First-principles data

Task: estimate the r2SCAN + SOC result for HgCd4Se5 (R3m) (remark: The undoped crystal's own electrons and holes change the coefficient by 10 μV/K or more up to 10¹⁸ per cm³ at 600 K and up to 10¹⁹ at 900 K, and the second set's often at heavier doping and lower temperature too. Those values, of which some even have their sign reversed, hang on the gap, and on giving electrons and holes the same relaxation time. r2SCAN usually makes a gap too narrow. HSE06 gives these bands a gap of 0.86 eV).
Answer: undoped Seebeck coefficient at room temperature -594 μV/K, undoped Seebeck coefficient at 600 K -318 μV/K and undoped Seebeck coefficient at 900 K -224 μV/K

Q: What does r2SCAN + SOC give for Ge3TeSe2 (P3m1) (remark: The undoped crystal's own electrons and holes change the coefficient by 10 μV/K or more up to 10¹⁸ per cm³ at 600 K and up to 10¹⁹ at 900 K, and the second set's often at heavier doping and lower temperature too. Those values, of which some even have their sign reversed, hang on the gap, and on giving electrons and holes the same relaxation time. r2SCAN usually makes a gap too narrow. HSE06 gives these bands a gap of 0.55 eV)?
A: The Seebeck coefficient Sa of the undoped material at room temperature is 204 μV/K, the Seebeck coefficient Sa of the undoped material at 600 K is 62 μV/K, the Seebeck tensor component Scc at 600 K without doping is -401 μV/K and the Seebeck tensor component Scc at 900 K without doping is -251 μV/K.

Task: estimate the r2SCAN + SOC result for PrPdP (P63/mmc) (remark: The undoped crystal's own electrons and holes change the coefficient by 10 μV/K or more up to 10²¹ per cm³ at 300 K, up to 10²¹ at 600 K and up to 10²¹ at 900 K, and the second set's often at heavier doping and lower temperature too. Those values, of which some even have their sign reversed, hang on the overlap, and on giving electrons and holes the same relaxation time. r2SCAN can close a real gap. In the DFT code and without spin-orbit coupling, HSE06 gives these bands no gap).
Answer: Seebeck coefficient Sa of the undoped material at room temperature -2 μV/K, Seebeck coefficient Sa of the undoped material at 600 K -4 μV/K, Seebeck coefficient Sa of the undoped material at 900 K -4 μV/K, Seebeck tensor component Scc at room temperature without doping -24 μV/K, Seebeck tensor component Scc at 600 K without doping -61 μV/K and Seebeck tensor component Scc at 900 K without doping -90 μV/K

Task: estimate the HSE06 + SOC result for Bi2GeSe4 (R-3m).
Answer: Seebeck coefficient Sa of the undoped material at room temperature -115 μV/K, Seebeck coefficient Sa of the undoped material at 600 K -58 μV/K, Seebeck coefficient Sa of the undoped material at 900 K -30 μV/K, Seebeck tensor component Scc at 600 K without doping 224 μV/K and Seebeck tensor component Scc at 900 K without doping 324 μV/K

Q: What does HSE06 + SOC give for Sn2Cd2As3P (C2)?
A: The undoped Seebeck coefficient at room temperature is -641 μV/K, the undoped Seebeck coefficient at 600 K is -328 μV/K and the undoped Seebeck coefficient at 900 K is -211 μV/K.

Q: What does r2SCAN + SOC give for ordered In0.25Ga0.75Sb (P-43m) (remark: The undoped crystal's own electrons and holes change the coefficient by 10 μV/K or more up to 10¹⁹ per cm³ at 300 K, up to 10¹⁹ at 600 K and up to 10¹⁹ at 900 K, and the second set's often at heavier doping and lower temperature too. Those values, of which some even have their sign reversed, hang on the gap, and on giving electrons and holes the same relaxation time. r2SCAN can close a real gap)?
A: The undoped Seebeck coefficient at room temperature is -57 μV/K, the undoped Seebeck coefficient at 600 K is -76 μV/K and the undoped Seebeck coefficient at 900 K is -107 μV/K.

Q: What does r2SCAN + SOC give for CaTe2 (I4/mcm) (remark: The undoped crystal's own electrons and holes change the coefficient by 10 μV/K or more up to 10¹⁸ per cm³ at 300 K, up to 10¹⁹ at 600 K and up to 10²⁰ at 900 K, and the second set's often at heavier doping and lower temperature too. Those values, of which some even have their sign reversed, hang on the gap, and on giving electrons and holes the same relaxation time. r2SCAN usually makes a gap too narrow. HSE06 gives these bands a gap of 0.58 eV)?
A: The Seebeck coefficient Sa of the undoped material at room temperature is -34 μV/K, the Seebeck coefficient Sa of the undoped material at 600 K is -68 μV/K, the Seebeck coefficient Sa of the undoped material at 900 K is -67 μV/K, the Seebeck tensor component Scc at room temperature without doping is 177 μV/K, the Seebeck tensor component Scc at 600 K without doping is 109 μV/K and the Seebeck tensor component Scc at 900 K without doping is 83 μV/K.

Task: estimate the r2SCAN + SOC result for Cd2Ge2As3P (C2) (remark: The undoped crystal's own electrons and holes change the coefficient by 10 μV/K or more up to 10¹⁸ per cm³ at 600 K and up to 10¹⁹ at 900 K, and the second set's often at heavier doping and lower temperature too. Those values hang on the gap, and on giving electrons and holes the same relaxation time. r2SCAN usually makes a gap too narrow. HSE06 gives these bands a gap of 0.83 eV).
Answer: undoped Seebeck coefficient at room temperature -459 μV/K, undoped Seebeck coefficient at 600 K -259 μV/K and undoped Seebeck coefficient at 900 K -174 μV/K